Simulation summary

Task: estimate the r2SCAN result for CuMn2S4 in Fd-3m.
Answer: logarithmic volume derivative of the magnetic moment 0.83 and B 87.4 GPa

Q: What does r2SCAN+U give for BaLaBiCuO5 in P4mm?
A: The barium 5p occupation number per atom is 5.9, the mean energy of the filled barium 5p states measured from the valence band edge is -11.86 eV, the lanthanum 5d occupation number per atom is 1.1, the mean energy of the filled lanthanum 5d states measured from the valence band edge is -3.51 eV, the lanthanum 4f occupation number per atom is 0.2 and the mean energy of the filled lanthanum 4f states measured from the valence band edge is -2.36 eV.

Q: What does r2SCAN give for Au14ZnSn in P4/mmm (remark: metallic, and in good metals electrons carry most of the heat)?
A: The bulk/shear modulus ratio is 11.4, the longitudinal sound velocity is 3.03 km/s, the sound velocity v_T (shear mode) is 0.85 km/s, the mean sound velocity v_m is 0.97 km/s, the T_D is 111 K and the lower limit of lattice thermal conductivity is 0.39 W/mK.

Q: What does r2SCAN give for bcc Hg?
A: The elastic stiffness constant C11 is 21.1 GPa, the elastic stiffness constant C12 is 17.4 GPa and the elastic stiffness constant C44 is 4.7 GPa.

Q: What does r2SCAN+rVV10 with HSE06 band edges give for the 2D heterostructure BN/PtO2 (remark: this method failed a lab check: barrier for holes)?
A: The E_v(bottom layer) - E_v(top layer) is -1.54 eV.

Task: estimate the WC result for the (110) CaMgY2 surface in P4/mmm (10.6 Å thick film) (remark: doubtful: it includes the strain energy of another functional's geometry).
Answer: surface formation energy 0.97 J m-2

Task: estimate the r2SCAN+rVV10 result for hexagonal NiAs(10-10)/monoclinic Sb2AsS2(20-1).
Answer: shortest interfacial contact distance 2.93 Å and potential step due to the interface dipole 0.452 eV

Q: What does PBEsol + spin-orbit coupling give for La2NiSb4 in P-4m2?
A: The RMS Fermi speed is 0.46 ×10⁶ m/s, the Allen–Dynes logarithmically averaged phonon energy is 11 meV, the coupling-weighted RMS phonon energy is 13 meV, the product λ⟨ω²⟩ of electron-phonon coupling strength and mean-square phonon energy is 69 meV², the λ-weighted median phonon energy is 12 meV and the phonon cutoff energy is 30 meV.

Task: estimate the r2SCAN+rVV10 shifted to the HSE06 gap result for CsMgRuCl6 in P312.
Answer: theoretical energy difference ΔE (absorption onset minus band gap) 0.02 eV, direct absorption onset at α = 10 μm⁻¹ 4.20 eV, 589 nm absorption coefficient due to k-conserving transitions 0.00 per μm and theoretical maximum power conversion efficiency of a 0.5 μm thick solar cell from direct absorption 8.8 %

Q: What does r2SCAN give for V6FeGa in Amm2?
A: The paramagnetic Curie–Weiss temperature is -1340 K.

Task: estimate the r2SCAN+rVV10 result for Ca3MoO6 in P21/c.
Answer: crystallographic density D_x 4.10 g/cm3, ΔE vs. competing phases 3 meV per atom and cohesion energy 5.96 eV atom⁻¹

Task: estimate the r2SCAN result for Ca12Au5N2 in C2/m.
Answer: bulk resistivity times mean free path along the axis where the product is largest 70.4 ×10⁻¹⁶ Ω m²

Q: What does r2SCAN give for Mg10Ag3Ga3 in P-62m?
A: The real dielectric function ε_1(633 nm) is -28 and the imaginary part of the dielectric function at 633 nm is 24.

Q: What does r2SCAN+rVV10 give for CrSeS in P-6m2?
A: The modulus of elasticity in shear is 22.6 GPa, the Young's modulus (Y) is 57.0 GPa, the Poisson's ratio is 0.26, the crystallographic density D_x is 4.85 g/cm3, the B is 31.0 GPa and the universal anisotropy is 5.3.

Q: What does r2SCAN+rVV10 give for Sr2VS4 in P21/m?
A: The elastic stiffness constant C11 is 71.7 GPa, the elastic stiffness constant C12 is 20.6 GPa, the elastic stiffness constant C13 is 34.7 GPa, the elastic stiffness constant C22 is 49.6 GPa, the elastic stiffness constant C23 is 24.8 GPa and the elastic stiffness constant C33 is 84.5 GPa.

Q: What does HSE06 give for Zr2N2Se in P-3m1?
A: The theoretical band gap is 1.14 eV.

Q: What does r2SCAN give for the (301) filled skutterudite LaRu4As12 surface?
A: The surface formation energy is 1.30 J m-2.

Task: estimate the OFR2 result for SrMgAuAg in R3m.
Answer: DOS within ~0.4 eV of E_F 0.439 states/eV per atom

Task: estimate the r2SCAN+rVV10 result for Nd2SeS2 in Pnma (remark: 4f moments left out).
Answer: net spin moment 0.00 Bohr magnetons per atom

Q: What does r2SCAN+rVV10 with HSE06 band edges give for Br on Se's site in CdSe in P63mc (site 2b at 1/3 2/3 0.44, in the growth that favours it most)?
A: The formation energy for E_F in the middle of the band gap is -0.23 eV.

Q: What does r2SCAN+rVV10 shifted to the HSE06 gap give for RbPHSe3 in C2/m?
A: The theoretical energy difference ΔE (absorption onset minus band gap) is 0.55 eV, the direct absorption onset at α = 10 μm⁻¹ is 3.23 eV, the 589 nm absorption coefficient due to k-conserving transitions is 0.025 per μm and the theoretical maximum power conversion efficiency of a 0.5 μm thick solar cell from direct absorption is 10.4 %.

Q: What does PET-OMat-S (machine-learned potential) give for TiZr4Zn3 in P4/mmm?
A: The G_Hill is 32.84 GPa, the polycrystalline Young's modulus (Hill) is 88.41 GPa, the single-crystal elastic constant C11 is 122.6 GPa, the single-crystal elastic constant C12 is 76.68 GPa, the single-crystal elastic constant C13 is 88.40 GPa and the single-crystal elastic constant C33 is 110.4 GPa.

Task: estimate the HSE06 result for Li4InTcO6 in C2.
Answer: theoretical minimum direct band gap 1.58 eV

Task: estimate the r2SCAN result for Zr3Co6Si5 in Pmmn.
Answer: zirconium 4d occupation number per atom 3.2, mean energy of the filled zirconium 4d states measured from the Fermi level -2.92 eV, cobalt 3d occupation number per atom 7.9, mean energy of the filled cobalt 3d states measured from the Fermi level -2.29 eV, silicon 3p occupation number per atom 3.0 and mean energy of the filled silicon 3p states measured from the Fermi level -4.03 eV